[r²SCAN] HfTiNb2C4 (P2/m): volume = 11.3 Å³ per atom
[r2SCAN+SOC] MnC18N5H16O4 (P-1), +4.5% uniaxial deformation along [001] (remark: doubtful): hole mass (harmonic mean over directions) = 1.452 m_e
[r²SCAN] RhIrGa2 (P4/mmm): colour CIELAB (L*) = 74, colour CIELAB (a*) = 0.00, colour CIELAB (b*) = -1, colour CIELAB (C*) = 1
[r2SCAN+rVV10 with HSE06 band edges] IrGe(101)/LiI(111) stack (remark: this method failed a lab check: a barrier's change between two metals on one substrate): electron barrier = 2.95 eV, hole barrier = 2.01 eV
[r²SCAN] Ba3Rh7P2 (R-3m): colour CIELAB (L*) = 76, colour CIELAB (a*) = 0.00, colour CIELAB (b*) = 2, colour CIELAB (C*) = 2
[DD-RSH-CAM] delafossite CuAlO2 (R-3m), +1.6% uniaxial strain along [11-20]: calculated smallest direct gap = 5.312 eV
[r2SCAN+U] VO (Pmmn): formation energy = -2.12 eV per atom [measured: VO (face-centred cubic, Fm-3m): formation enthalpy -431.8 kJ/mol (298 K)]
[r²SCAN] Mn2PdAu2 (C2/m): quadrupole coupling size (Pd) = 93.3 MHz, highest NQR line (Pd) = 25.3 MHz
[r²SCAN] CaNi4B (P6/mmm): shear modulus = 66 GPa, Young's modulus = 174 GPa
[r2SCAN shifted to the HSE06 gap] NiC4N6 (P4_2/mnm): refractive index at long wavelengths = 1.70, electronic permittivity = 2.88, refractive index at 589 nm = 1.72, birefringence at long wavelengths = 0.462, birefringence at 589 nm = 0.487, Abbe number = 39
[r2SCAN+rVV10] hexagonal BN(0001)/Zr2N2S(0001): work of separation = 0.68 J/m², shortest distance across = 1.58 Å, interface dipole = -0.05 eV
[r2SCAN+rVV10] Bi(N3)3 (P-1): hole density of states mass = 1.4 m_e, effective density of valence states at 300 K = 4.2e+19 per cm³, distance to the next valence band = 0.38 eV
[r2SCAN+rVV10] Sr4Pd3Zn (Pmm2): density = 5.50 g/cm³, energy above competing phases = 28 meV/atom, cohesive energy = 3.35 eV/atom, states at Fermi level = 0.53 per eV per atom
[GGA-PBEsol] In2Al (C2/m): lowest optical phonon at the zone centre (negative if imaginary) = 42.93 cm⁻¹
[r2SCAN+rVV10] amorphous 62In2O3·38Al2O3 (remark: a learned potential made the glass): harmonic heat capacity (500 K) = 0.521 J/(g K), harmonic heat capacity (600 K) = 0.541 J/(g K)
[r²SCAN] Ti2V4O9 (P-3c1), (01-11) surface: surface energy = 1.66 J/m²